1. HgAsP in P41212, (112) surface: r²SCAN surface energy γ 0.42 J/m2
2. CsTeF5 in Pnma, (001) surface: r2SCAN+rVV10 surface energy γ 0.20 J/m2
3. vanadyl molybdate (VMoO5) in P4/n, tetragonal, (101) surface, outermost layer a half-occupied layer of O, subsurface O, a half-occupied layer of O and Mo: r2SCAN+rVV10 surface energy γ 0.65 J/m2
4. K2N2Cl (010) in C2/m, monoclinic, 8.4 Å thick film: HSE06 (remark: doubtful: it includes the strain energy of another functional's geometry) surface energy γ 0.22 J/m2
5. orthogersdorffite (nickel arsenic sulfide), (100) surface, 11.2 Å thick film: HSE06 (remark: doubtful: it includes the strain energy of another functional's geometry) surface energy γ 0.31 J/m2
6. IrPt (100) in P4/nmm, tetragonal, 8.2 Å thick film: vdW-DF (remark: doubtful: it includes the strain energy of another functional's geometry) surface energy γ 2.34 J/m2
7. Y2Si3O3N4 (201) in P-421m, tetragonal: r²SCAN surface energy γ 1.80 J/m2
8. Ba2Ga in Pnma, (112) surface: r2SCAN+rVV10 surface energy γ 0.56 J/m2